First-principles data

formula	space group	case	method	remark	result
As2Te2Se	P2_1/c	-	r2SCAN+D4	-	volume 30 Å³/atom
SrCu2SiS4	I-42m	-	DFT-HSE06	-	lowest optical phonon at the zone centre (negative if imaginary) 56.16 cm⁻¹
antimony selenide	R-3c	conduction electrons	r2SCAN + spin-orbit coupling	The undoped crystal's own electrons and holes change the coefficient by 10 μV/K or more up to 10¹⁹ per cm³ at 300 K, up to 10²⁰ at 600 K and up to 10²⁰ at 900 K, and the second set's often at heavier doping and lower temperature too. Those values hang on the gap, and on giving electrons and holes the same relaxation time. r2SCAN usually makes a gap too narrow. HSE06 gives these bands a gap of 0.30 eV	Seebeck coefficient at 600 K (doping 1e+18 per cm³) -49 μV/K; Seebeck coefficient at 600 K (doping 1e+19 per cm³) -127 μV/K; Seebeck coefficient at 600 K (doping 1e+20 per cm³) -216 μV/K; Seebeck coefficient at 600 K (doping 1e+21 per cm³) -81 μV/K
Rb2Mg2O3	P2_1/c	-	DFT-r2SCAN	-	formation energy -2.1 eV/atom
manganese thiogallate	R3m	2D form, 2 layers	rev-vdW-DF2	-	cleavage energy 0.4 J/m2
Ru2SeS3	P21	-	r2SCAN+rVV10	-	volume 15 Å³/atom
ordered Mg0.8Zn0.2O	C2/m	hole trapped by its own lattice distortion	DFT-r2SCAN	-	trapping energy 0.56 eV; level above valence band 1.63 eV; distortion energy 1.07 eV; hopping barrier 0.16 eV
Cs2In3	I4/mmm	-	DFT-r2SCAN	-	colour CIELAB (L*) 79; colour CIELAB (a*) -2; colour CIELAB (b*) 2; colour CIELAB (C*) 3